monoclinic RuNbO₄ (#14) was studied in MACE-MPA-0 (machine-learned potential), where its unit-cell volume (24 atoms) equals 275.1 Å³ and its volume per atom equals 11.46 Å³.
Within DFT (PBEsol), NbAg2 (P6/mmm) is found to have a unit cell volume of 49.99 Å³, a number of atoms in the cell of 3 and a volume per atom of 16.66 Å³.
orthorhombic TaRh₃Co₃Al (#38) was studied in hybrid DFT (HSE06) (remark: doubtful: the cell may not be fully relaxed), where its volume of the conventional unit cell (Z = 2) equals 202.9 Å³.
YCrO4 (I41/amd) was studied in r2SCAN+U, where its unit cell volume equals 316.1 Å³ and its number of atoms in the cell equals 24.
Within PET-MAD-S 1.6 (machine-learned potential), orthorhombic TiTaCu₅Pt (#25) is found to have a conventional cell volume of 108.7 Å³ and a number of formula units Z of 1.
cubic GaAl₃O₆ (#206) was studied in DFT (r2SCAN), where its unit cell volume equals 724.8 Å³ and its number of formula units Z equals 8.
Within DFT (PBEsol), CdAs2O6 (P-31m) is found to have a unit cell volume (9 atoms) of 101.6 Å³.
Within r2SCAN+rVV10, K2Sr14Ge3Te9 (P2) is found to have a volume of the conventional unit cell of 962.4 Å³ and a number of atoms in the cell of 28.